Computed values

ScTaB4 [Immm] by r²SCAN -> total magnetization per formula unit 0.00 Bohr magnetons
rhombohedral Co3FeMgY [R3m, no. 160] by r²SCAN -> total magnetization per formula unit 6.5 Bohr magnetons
rhombohedral GaMgSbTe [R3m, no. 160] by r2SCAN+rVV10 -> total magnetization per formula unit 0.00 Bohr magnetons
orthorhombic KNa2O5Os [Immm, no. 71] by r²SCAN -> total magnetization per formula unit 0.00 Bohr magnetons
trigonal Ga2Mn2Si [P-3m1, no. 164] by WC -> total magnetization per formula unit 3.99 Bohr magnetons
orthorhombic Be2N2OSi [Cmc2_1, no. 36] by r²SCAN -> total magnetization per formula unit 0.00 Bohr magnetons
orthorhombic BaCuScTe3 [Cmcm, no. 63] by r2SCAN+rVV10 -> total magnetization per formula unit 0.00 Bohr magnetons
AlB2-type B2Mn by r²SCAN (remark: not the ground state) -> total magnetization per formula unit 2.93 Bohr magnetons
orthorhombic MnO [Pbca, no. 61] by PBE+U -> total magnetization per formula unit 0.00 Bohr magnetons
awaruite (FeNi3) by GGA-PBE -> total magnetization per formula unit 4.75 Bohr magnetons
alpha-Sr2CrO4 [I4/mmm] by WC (remark: other calculations of this phase find no net moment) -> total magnetization per formula unit 1.99 Bohr magnetons
tetragonal AlLiS4Sn [I-4, no. 82] by r2SCAN+rVV10 -> total magnetization per formula unit 0.00 Bohr magnetons